Simulation summary

| Crystal | Symmetry | Theory | Remark | Result |
|---|---|---|---|---|
| Nd6PuO12 | R-3 | r²SCAN | - | volume of the conventional unit cell (hexagonal axes) 896.6 Å³; number of atoms in the cell 57 |
| Ag2PbCdTe4 | I-4 | r2SCAN+rVV10 | - | volume of the conventional unit cell (Z = 2) 546.1 Å³; volume per atom 34.13 Å³ |
| Ti3Rh6MnFe2 | C2/m, monoclinic | GGA-PBEsol | not the ground state | volume of the conventional unit cell 320.5 Å³; number of atoms in the cell 24 |
| Hg4RhNi | I4/mmm | HSE | - | volume of the conventional unit cell (12 atoms) 247.5 Å³ |
| ScHfIn | P4/nmm, tetragonal | MACE-MPA-0 (machine-learned potential) | - | volume of the conventional unit cell (6 atoms) 142.6 Å³ |
| CaLaN4 | P4/mmm, tetragonal | r²SCAN | - | volume of the conventional unit cell (6 atoms) 82.98 Å³ |
| MgZn4S5 | I-4m2, tetragonal | DFT-LDA | - | volume of the conventional unit cell 387.9 Å³; number of formula units Z 2 |
| Na2LiMoO3F3 | R3 | r²SCAN | - | volume of the conventional unit cell (hexagonal axes) 364.2 Å³; number of atoms in the cell 30 |
| ZnCNi3 | Pm-3m, cubic | SevenNet-0 (machine-learned potential) | - | volume of the conventional unit cell 53.30 Å³; number of formula units Z 1 |
| CaCu5-type GdCo5 | - | SevenNet-l3i5 (machine-learned potential) | not the ground state | volume of the conventional unit cell (6 atoms) 83.56 Å³; volume per atom 13.93 Å³ |
| Cs2HfCl4Br2 | I4/mmm, tetragonal | TM | - | volume of the conventional unit cell (Z = 2) 566.9 Å³ |
| W18O49 | P2/m, monoclinic | revPBE | - | volume of the conventional unit cell (Z = 1) 915.2 Å³ |
| ordered Hf0.5Zr0.5Si2 | F222, orthorhombic | RPBE | - | volume of the conventional unit cell (24 atoms) 400.1 Å³; volume per atom 16.67 Å³ |
| Co2Fe2Ni3 | Cm, monoclinic | GGA-PBEsol | - | volume of the conventional unit cell 148.7 Å³; number of atoms in the cell 14; volume per atom 10.62 Å³ |
| TaTiPtAl3 | P63mc, hexagonal | PET-MAD-S 1.6 (machine-learned potential) | - | volume of the conventional unit cell (Z = 2) 184.9 Å³; volume per atom 15.41 Å³ |
| Pb2CdS2Se | P3m1, trigonal | AM05 | - | volume of the conventional unit cell 147.6 Å³; number of formula units Z 1; volume per atom 24.59 Å³ |
| NaLi2AcBi2 | P-3m1 | SevenNet-0 (machine-learned potential) | - | volume of the conventional unit cell 164.8 Å³; number of atoms in the cell 6; volume per atom 27.46 Å³ |
| BiMnS2Cl | Pnma | r²SCAN | - | volume of the conventional unit cell 452.6 Å³; number of formula units Z 4 |
| TiMn2Ir3 | Cmmm, orthorhombic | r²SCAN | - | volume of the conventional unit cell 344.6 Å³; number of formula units Z 4 |
| Li5BiS4 | P2/m | HSE | - | volume of the conventional unit cell 179.4 Å³; number of atoms in the cell 10 |
| BTe | Fmm2, orthorhombic | PET-MAD-S 1.6+D3(BJ) (machine-learned potential) | - | volume of the conventional unit cell (16 atoms) 334.4 Å³ |
| B82-Zr2Al | P63/mmc | revTPSS | - | volume of the conventional unit cell 121.1 Å³; number of atoms in the cell 6 |
| SbAsO3 | Pbca, orthorhombic | r2SCAN+rVV10 | - | volume of the conventional unit cell 648.8 Å³; number of atoms in the cell 40 |
| TaCuSi2 | P4/nmm | PET-OMat-S (machine-learned potential) | - | volume of the conventional unit cell 114.2 Å³; number of atoms in the cell 8 |